Calculated properties

Within r2SCAN meta-GGA, Sr6GaRu2O12 [C2/m, No. 12] (evaluated at temperature T = 600 K) (remark: metallic, and in good metals electrons carry most of the heat; the lattice part leaves out scattering by electrons, so may be too high) is found to have a phononic part of the thermal conductivity of 1.9 W/m-K, a lattice thermal conductivity without isotope scattering of 1.9 W/m-K, a lattice thermal conductivity at a grain size of 100 nm of 1.7 W/m-K, a phonon thermal diffusivity of 0.67 mm²/s, a heat capacity at constant volume (C_v) of 2.88 MJ/(m³ K) and a heat-capacity-weighted relative anharmonic linewidth (% of phonon frequency) of 7.5.